First-principles data

CaIr3Ga4 (P4/mmm); r2SCAN; mean Bader basin volume (Ca): 13.2 Å³; mean Bader basin volume (Ir): 24.8 Å³; mean Bader basin volume (Ga): 13.8 Å³
NaO<sub>3</sub>P (P-1), at 300 kelvin; r2SCAN; median speed (heat carriers along the best direction): 2.1 km/s
BaGe<sub>3</sub> (P6<sub>3</sub>/mmc); r2SCAN; plasma frequency: 5.70 eV; rms Fermi velocity: 10.8 ×10⁵ m/s; resistivity times mean free path: 18.4 ×10⁻¹⁶ Ω m²; lowest plasma frequency: 2.48 eV; highest plasma frequency: 9.23 eV; resistivity times mean free path along best axis: 8.21 ×10⁻¹⁶ Ω m²
F<sub>3</sub>K<sub>3</sub>O<sub>4</sub>Ti (Cmcm); r2SCAN; powder d: 0.00 pm/V; largest d with pump and harmonic polarised alike: 0.00 pm/V
BP (R-3m); RPA@r2SCAN; energy relative to the zinc blende structure: 110.4 meV/atom
CaO<sub>8</sub>Ti<sub>4</sub> (P-1); HSE06; sizes of the largest moments within atomic spheres (Ti): 0.66 μB
Cu<sub>5</sub>Nd<sub>4</sub>O<sub>11</sub> (C2/m); r2SCAN+U; shear modulus: 52 GPa; Young's modulus: 137 GPa
Eu<sub>3</sub>O<sub>8</sub>V<sub>2</sub> (C2); r2SCAN; site moments (V): 0.21 μB
InNbPt<sub>6</sub> (P4/mmm); r2SCAN; colour CIELAB (L*): 83; colour CIELAB (a*): 0.00; colour CIELAB (b*): -3; colour CIELAB (C*): 3
Hf<sub>4</sub>Ir<sub>3</sub>V (I4/mmm); r2SCAN; interband ε2 (0.5 eV): 82; interband ε2 (0.75 eV): 48; interband ε2 (1 eV): 35; interband ε2 (1.25 eV): 29; interband ε2 (1.5 eV): 24; interband ε2 (2 eV): 23
Se<sub>4</sub>SnZr (P2<sub>1</sub>/m), isolated sheet, 1-layer; rVV10; formation energy: -0.7 eV per atom
CuCrF6 (P-1); r2SCAN+U; field gradient Vzz (Cu): 25.8 ×10²¹ V/m²; field gradient's asymmetry (Cu): 0.49; quadrupole coupling size (Cu): 137 MHz; highest NQR line (Cu): 71.4 MHz; field gradient Vzz (Cr): -8.28 ×10²¹ V/m²; field gradient's asymmetry (Cr): 0.34
RbLiZn3O4 (Cm), (010) surface; r2SCAN; surface ionization energy: 5.0 eV
MgO<sub>6</sub>Pt<sub>3</sub> (Cmmm), at 300 kelvin; r2SCAN; median free path (heat carriers): 110 nm; median speed (heat carriers): 3.0 km/s; median lifetime (heat carriers): 36 ps
α-N<sub>5</sub>P<sub>3</sub> (C2/c), O<sub>N</sub>, at (0.13, 0.36, 0.19), Wyckoff 8f, μ<sub>i</sub> from equilibrium with the crystal's decomposition phases; r2SCAN with HSE06 band edges; formation energy with Fermi level in mid gap: 1.22 eV
CNZr<sub>2</sub> (I4<sub>1</sub>/amd); r2SCAN+SOC; calculated band gap: 0.0 eV